orthorhombic SnSi5Ge6 [No. 21] was studied in PET-OMat-S (machine-learned potential), where its unit cell volume equals 554.0 Å³ and its number of atoms in the cell equals 24.

Within r2SCAN+rVV10, trigonal gallium(III) arsenide (GaAs) [No. 157] is found to have a unit cell volume (70 atoms) of 1618 Å³.